Simulation summary

At the DFT (PBEsol) level, the (11-20) surface of AuCuSn2 [P-3m1] (4.3 Å film) shows a work function of 4.5 eV.
At the r²SCANh level, BCN [#36] shows a computed least direct gap of 1.34 eV, a density of 2.19 g/cm³ and an energy above competing phases of 171 meV/atom. In the lab, BCN (hexagonal) shows a density of 2.257 g/cm³ (powder, X-ray density, sample 1 of 3, X-ray diffraction).
According to DFT (PBEsol), CdTe (cadmium telluride) has a computed band gap of 0.6 eV. Experimentally, it has a band gap of 1.56 eV (0 K).
At the r2SCAN meta-GGA level, Ti₂AuC [#194] shows a volume of 14 Å³ per atom.
At the r2SCAN meta-GGA level, NaSiAs [P63mc] shows a formation energy of -0.3 eV per atom.
According to MEAM (force field), C [Fd-3m] (+1.6% uniaxial strain along [001]) has a lowest optical phonon at the zone centre (negative if imaginary) of 701.9 cm⁻¹.
According to DFT (PBE), Cs₂CuF₆ [#139] has a density of 3.84 g/cm³, an energy above competing phases of -74 meV/atom and a cohesive energy of 3.32 eV/atom.
According to DFT (PBE), AlB2-type niobium diboride [#191] has a lowest optical phonon at the zone centre (negative if imaginary) of 418.8 cm⁻¹.
At the DFT (PBEsol) level, Lu₂Ir₂Be [#71] shows a formation energy of -0.8 eV per atom.
According to r2SCAN meta-GGA, InPO₄ (indium phosphate) [#141] has a mean electron effective mass of 0.38 electron masses.
At the r²SCAN+rVV10 level, NaCaI₃ [#161] shows a hole mass in the heaviest direction of 2.79 mₑ, a holes' distance to the next band at their edge of 0.06 eV, an electrons' least distance to the next band, among the states near their edge of 0.12 eV, a holes' least distance to the next band, among the states near their edge of 0.00 eV, a distance from the electrons' edge to the other spin's of 0.00 eV and a distance from the holes' edge to the other spin's of 0.00 eV.
At the DFT (PBEsol) level, WMo₂ [#139] shows a lowest optical phonon at the zone centre (negative if imaginary) of 161.8 cm⁻¹, a resistivity from phonons at 300 K (in the basal plane) of 5.683 μΩ cm, a resistivity from phonons at 300 K (along c) of 5.807 μΩ cm, an electron-phonon coupling constant λ of 0.377 and an electrons' mean free path at 300 K of 13.32 nm.